Crystal & Symmetry & Method & Net magnetic moment [μB per formula unit] \\
\hline
Tl$_{2}$HgS$_{4}$ (thallium mercury sulfide) & No. 19 & r2SCAN+rVV10 & 0.00 \\
LaAuO$_{3}$ (lanthanum gold oxide) & No. 12 & HSE06 & 0.00 \\